When Cu9SbAs2S12 [I-42m, #121] is calculated with r2SCAN meta-GGA, the DOS(E_F) (with SOC) is 0.06 per eV per atom.
We ran r2SCAN meta-GGA on Pd8AuGa2 [C2/m] and found that its DOS(E_F) (with SOC) is 0.46 per eV per atom.
When InHfRh2 [P4/mmm, #123] is calculated with r2SCAN meta-GGA, the DOS(E_F) (with SOC) is 0.40 per eV per atom.
When ZnPt5Mg2Si2 [P4/mbm, #127] is calculated with r2SCAN meta-GGA, the DOS(E_F) (with SOC) is 0.39 per eV per atom and the E_coh (SOC) is 4.66 eV/atom.
When SrAu2N2H6 [C2/m, #12] is calculated with r2SCAN+rVV10, the DOS(E_F) (with SOC) is 0.009 per eV per atom.
When AlGaPtSc [Amm2, #38] is calculated with r2SCAN meta-GGA, the DOS(E_F) (with SOC) is 0.37 per eV per atom.
When Zn3ZrHf2 [P4/mmm, #123] is calculated with r2SCAN meta-GGA, the DOS(E_F) (with SOC) is 0.19 per eV per atom and the E_coh (SOC) is 3.94 eV/atom.
We ran r2SCAN meta-GGA on ordered ScTa0.5Nb0.5C2 [P2/m, #10] and found that its DOS(E_F) (with SOC) is 0.13 per eV per atom and its E_coh (SOC) is 7.33 eV/atom.
When IrGe2 [Cmce, #64] is calculated with r2SCAN meta-GGA, the DOS(E_F) (with SOC) is 0.34 per eV per atom.
We ran r2SCAN meta-GGA on Zn12Au5Ca2 [R-3m, #166] and found that its DOS(E_F) (with SOC) is 0.29 per eV per atom.
When CuPt4PdCo2 [P4mm, #99] is calculated with r2SCAN meta-GGA, the DOS(E_F) (with SOC) is 0.85 per eV per atom.
When IrRh3Y2Si4 [P-4m2, #115] is calculated with r2SCAN meta-GGA, the DOS(E_F) (with SOC) is 0.53 per eV per atom and the E_coh (SOC) is 6.01 eV/atom.